Computed values

We ran DFT (r2SCAN) on AgCu2RuF8 in P-1 and found that its elastic constant (C24) is -8.2 GPa, its elastic constant (C25) is 3.9 GPa, its elastic constant (C26) is -12.6 GPa, its elastic constant (C34) is 0.9 GPa, its elastic constant (C35) is 4.8 GPa and its elastic constant (C36) is -18.2 GPa.
We ran DFT (r2SCAN) on SbO5As in C2/c, No. 15 and found that its elastic constant (C11) is 95.6 GPa, its elastic constant (C12) is 67.6 GPa, its elastic constant (C13) is 55.5 GPa, its elastic constant (C22) is 148 GPa, its elastic constant (C23) is 51.2 GPa and its elastic constant (C33) is 221 GPa.
When URb2S3 in C2/m, No. 12 is calculated with r2SCAN+rVV10, the elastic constant (C11) is 72.8 GPa, the elastic constant (C12) is 26.1 GPa, the elastic constant (C13) is 21.7 GPa, the elastic constant (C22) is 71.9 GPa, the elastic constant (C23) is 21.1 GPa and the elastic constant (C33) is 60.7 GPa.
When CaPd2O4 in I41/a is calculated with DFT (r2SCAN), the elastic constant (C16) is 23.0 GPa.
We ran r2SCAN+U on MoVFeO7 in P-1, No. 2 and found that its elastic constant (C45) is 5.4 GPa, its elastic constant (C46) is 5.3 GPa and its elastic constant (C56) is -2.2 GPa.
We ran r2SCAN+U on Mg6VO8 in Fm-3m and found that its elastic constant (C11) is 232 GPa, its elastic constant (C12) is 109 GPa and its elastic constant (C44) is 127 GPa.
We ran r2SCAN+rVV10 on Cu(C3H4O3N)2·2H2O in P-1, No. 2 and found that its elastic constant (C24) is 3.5 GPa, its elastic constant (C25) is -0.7 GPa, its elastic constant (C26) is 8.5 GPa, its elastic constant (C34) is 6.9 GPa, its elastic constant (C35) is 0.8 GPa and its elastic constant (C36) is 2.0 GPa.
When NiC4O4·4H2O in C2/c, No. 15 is calculated with r2SCAN+U+rVV10, the elastic constant (C11) is 39.2 GPa, the elastic constant (C12) is 47.1 GPa, the elastic constant (C13) is 14.9 GPa, the elastic constant (C22) is 123 GPa, the elastic constant (C23) is 24.9 GPa and the elastic constant (C33) is 44.0 GPa.
When Cs4NaHg3F12 in Im-3m is calculated with DFT (r2SCAN), the elastic constant (C11) is 71.2 GPa, the elastic constant (C12) is 32.7 GPa and the elastic constant (C44) is 16.5 GPa.
When Tl5La3 in Cmcm, No. 63 is calculated with DFT (r2SCAN), the elastic constant (C44) is 19.7 GPa, the elastic constant (C55) is 27.1 GPa and the elastic constant (C66) is 18.0 GPa.
We ran DFT (r2SCAN) on Ag2SiF6 in C2/m, No. 12 and found that its elastic constant (C11) is 33.8 GPa, its elastic constant (C12) is 19.4 GPa, its elastic constant (C13) is 18.3 GPa, its elastic constant (C22) is 42.5 GPa, its elastic constant (C23) is 24.2 GPa and its elastic constant (C33) is 47.3 GPa.
When Ba6SbTe2I3 in C2/m, No. 12 is calculated with r2SCAN+rVV10, the elastic constant (C11) is 49.1 GPa, the elastic constant (C12) is 15.1 GPa, the elastic constant (C13) is 22.1 GPa, the elastic constant (C22) is 49.6 GPa, the elastic constant (C23) is 22.3 GPa and the elastic constant (C33) is 34.8 GPa.
When Cs8In2O7 in P21/c is calculated with r2SCAN+rVV10, the elastic constant (C46) is -2.5 GPa.
When Sc6CP2Se3 in C2/m is calculated with DFT (r2SCAN), the elastic constant (C44) is 91.4 GPa, the elastic constant (C55) is 64.1 GPa, the elastic constant (C66) is 61.5 GPa, the elastic constant (C15) is 8.1 GPa, the elastic constant (C25) is -6.8 GPa and the elastic constant (C35) is -2.9 GPa.
We ran DFT (r2SCAN) on Rh4Si3Sb in Pm and found that its elastic constant (C44) is 95.9 GPa, its elastic constant (C55) is 97.3 GPa, its elastic constant (C66) is 93.2 GPa, its elastic constant (C15) is -8.8 GPa, its elastic constant (C25) is -2.3 GPa and its elastic constant (C35) is 23.1 GPa.
We ran r2SCAN+rVV10 on ZrHf2Se6 in C2/m, No. 12 and found that its elastic constant (C11) is 40.5 GPa, its elastic constant (C12) is 16.8 GPa, its elastic constant (C13) is 37.5 GPa, its elastic constant (C22) is 120 GPa, its elastic constant (C23) is 17.0 GPa and its elastic constant (C33) is 55.9 GPa.